compound  space group  system  theory  remark  result
Rh$_{4}$CuZn$_{5}$  P4/mmm  -  DFT-r2SCAN  -  absorptive part of the interband relative permittivity at 0.5 eV 45; absorptive part of the interband relative permittivity at 0.75 eV 29; absorptive part of the interband relative permittivity at 1 eV 21; absorptive part of the interband relative permittivity at 1.25 eV 17; absorptive part of the interband relative permittivity at 1.5 eV 16; absorptive part of the interband relative permittivity at 2 eV 16
Ti$_{3}$Mn$_{3}$GeSi$_{2}$  Pnma  -  r²SCAN+DMFT at 600 K with a fixed double counting  -  minimum of the magnetic-ion character at the VBM and at the CBM (DMFT, 0 if gapless or if the gap is set by a wide band) 0.00 %
Ca$_{3}$PBr$_{3}$  Pm-3m  -1.5% uniaxial strain along [001]  DFT-r2SCAN  -  lowest Γ-point phonon frequency excluding acoustic modes (imaginary reported as negative) 41.78 cm-1; orientationally averaged electronic relative permittivity ε$_{r}$,∞ 4.486; polarization-averaged long-wavelength refractive index 2.118
CuMnCr$_{4}$S$_{8}$  F-43m  -  DFT-r2SCAN  -  formation energy per atom -0.99 eV/atom
(11-20) RhCu$_{2}$Al$_{3}$ surface  P-3m1  6.3 Å film  DFT-PBEsol  -  surface energy 1.50 J/m²
alpha-V$_{2}$C  -  -  DFT-r2SCAN  -  intraband plasma frequency Ω$_{p}$ 2.5 eV; square root of the mean-square Fermi velocity 0.24 ×10⁶ m/s; electron–phonon coupling-weighted log-average phonon energy ħω_log 29 meV; α²F(ω)/ω-weighted RMS phonon energy 39 meV; EPC constant λ × second moment of the phonon energy ⟨ω²⟩ 460 meV²; median phonon energy weighted by α²F(ω)/ω 28 meV
ordered Si$_{0.125}$Ge$_{0.875}$  P-4m2  at 4.5 GPa  DFT-r2SCAN  -  lattice parameter a 3.921 Å; lattice parameter c 11.07 Å; ρ 5.236 g/cc; nearest-neighbor distance averaged over all atoms 2.394 Å; shortest Ge–neighbor distance in the first coordination shell 2.373 Å; maximum first-shell bond length around germanium 2.411 Å
SrSnO$_{3}$/BiScO$_{3}$ interface on SrSnO$_{3}$(001)  -  -  a dielectric-dependent hybrid + SOC  -  valence band offset of SrSnO$_{3}$ with respect to BiScO$_{3}$ -1.360 eV; calculated band gap of SrSnO$_{3}$ 4.281 eV; calculated band gap of BiScO$_{3}$ 3.468 eV
Rh$_{2}$PtAl$_{3}$  P4/mmm  -  SevenNet-0 (machine-learned potential)  -  atomic volume 13.9 Å3/atom
Lu$_{2}$Si$_{2}$O$_{7}$  P4$_{3}$2$_{1}$2  -  DFT-r2SCAN  -  pressure derivative of the band gap 33.8 meV/GPa; calculated band gap volume deformation potential -5.78 eV; calculated a$_{V}$ (lowest direct gap) -5.88 eV; B 171 GPa
monolayer MgAl$_{2}$Se$_{4}$ stacked on monolayer InSe  -  -  r²SCAN+rVV10 with HSE06 band edges  this method failed a lab check: barrier for holes  valence band offset of InSe with respect to MgAl$_{2}$Se$_{4}$ -1.09 eV
SrGa$_{2}$Te$_{4}$  I422  conduction electrons  r²SCAN + SOC  The undoped crystal's own electrons and holes change the coefficient by 10 μV/K or more up to 10¹⁸ per cm³ at 600 K and up to 10¹⁹ at 900 K, and the second set's often at heavier doping and lower temperature too. Those values hang on the gap, and on giving electrons and holes the same relaxation time. r2SCAN usually makes a gap too narrow. HSE06 gives these bands a gap of 0.71 eV  900 K Seebeck coefficient when doped to 1e+18 carriers per cubic centimeter -167 μV/K; 900 K Seebeck coefficient when doped to 1e+19 carriers per cubic centimeter -223 μV/K; 900 K Seebeck coefficient when doped to 1e+20 carriers per cubic centimeter -94 μV/K
Sb6SeS5  P1  at 0.5 GPa  DFT (LDA)  -  calculated VBM–CBM gap 0.00 eV
Y$_{3}$IrAg$_{2}$In$_{3}$  P-62m  -  DFT-r2SCAN  -  calculated VBM–CBM gap 0.00 eV
Ce$_{4}$Pu$_{3}$O$_{12}$  P-1  -  r²SCAN+U  -  g(E$_{F}$) 1.20 per eV per atom
SnCd$_{5}$Se$_{3}$TeS$_{2}$  Cm  -  DFT-PBEsol  -  mean bond length between the Cd site and its 6 nearest neighbours 2.825 Å